Simulation summary

Mg2IrCu [P4/mmm] / r²SCAN / unscreened Drude plasma frequency ħω_p: 6.21 eV / minimum unscreened plasma energy over polarizations: 3.64 eV / lowest-energy plasmon: 14.92 eV / −Re(ε)/Im(ε) at a wavelength of 633 nm: 0.35 / αs (opaque sample): 33 % / T_lum (film thickness 10 nm): 28 %
a-SiNO (atomic ratio Si:N:O = 36.4:18.2:45.5), substitutional Co on the Si site, mean over sites / HSE06 (remark: this method failed its lab check in oxides; a learned potential made the glass; HSE06 spreads holes too much in silica; the carrier often lies away from the defect) / (0/+1) defect level above the top of the valence band: 0.10 eV / (0/+1) defect level below the bottom of the conduction band: 5.35 eV
BaMnO(BO3) [Pnma], (101) facet, top layer O (out of BaO3), then B, Ba, BaO2 (out of BaO3) and O, from the bulk band edges / HSE06 / surface ionization potential (IP): 5.04 eV
Mg2BrCl3 [R-3m], Mg-site vacancy, site 3a at 0 0 0 / r2SCAN+rVV10 with HSE06 band edges / (−2/−1) defect level above the top of the valence band: 2.56 eV / (−2/−1) defect level below the bottom of the conduction band: 3.96 eV
Hf2Ni2Pd [P4/mbm] / r²SCAN / absorptive part of the interband relative permittivity at 3 eV: 13 / absorptive part of the interband relative permittivity at 5 eV: 9.6
KCuMgSiS4 [Pc] / r2SCAN, of the electrons alone, at long wavelengths / linear birefringence: 0.045 / n: 2.169
InGaAs (In fraction 0.5)/In0.875Al0.125As0.375P0.625 interface, strained to InAs0.5P0.5 (001) / HSE06 with spin–orbit coupling / conduction band discontinuity ΔEc (positive if higher in In0.875Al0.125As0.375P0.625): 0.314 eV / valence band discontinuity ΔEv (positive if higher in In0.5Ga0.5As): 0.326 eV / calculated band gap of In0.5Ga0.5As: 0.448 eV / calculated band gap of In0.875Al0.125As0.375P0.625: 1.09 eV
GaHfSbO6 [P21/c] / r2SCAN+rVV10 / E_f: -2.51 eV atom⁻¹
FeRh6Ir5 [Immm] / r²SCAN / nearest-neighbour bond length d(Fe–Ir): 2.67 Å / nearest-neighbour bond length d(Fe–Rh): 2.68 Å / nearest-neighbour bond length d(Rh–Ir): 2.68 Å / shortest Rh–Rh bond length: 2.68 Å
GaB3N4 [Imm2], at 2 GPa / rev-vdW-DF2 (remark: doubtful) / hole effective mass (harmonic mean over directions): 0.753 m_e
LaRuAuGe2 [P4/nmm] / r²SCAN / cell volume per atom: 19.9 Å³/atom
C13H10Br2N2O [C2/c] / r2SCAN+rVV10 / C 2p PDOS per atom integrated over occupied states: 2.7 / VBM-referenced center of mass of the occupied C 2p partial DOS: -5.04 eV / H 1s PDOS per atom integrated over occupied states: 0.7 / VBM-referenced center of mass of the occupied H 1s partial DOS: -6.41 eV / O 2p PDOS per atom integrated over occupied states: 4.7 / VBM-referenced center of mass of the occupied O 2p partial DOS: -3.56 eV